Computed values

formula  space group  theory  volume of the conventional unit cell (24 atoms) [Å³]
Ga4AlBP4Sb2  Cm  SevenNet-l3i5 (machine-learned potential)  513.3